Simulation summary

copper zinc silicon selenide [Pmn2_1, no. 31], under biaxial strain of +2% in the (010) plane by r2SCAN -> strain energy 6.487 meV/atom, average in-plane stress (tensile positive) 2.455 GPa
Al5P4As [I-4m2], -1.2% uniaxial strain along [100] by r2SCAN -> strain energy 1.292 meV/atom, uniaxial stress (tension positive) -1.648 GPa
L12 Pd3Sn [Pm-3m, no. 221], under biaxial strain of +0.75% in the (111) plane by r2SCAN -> strain energy 1.508 meV/atom, average in-plane stress (tensile positive) 1.973 GPa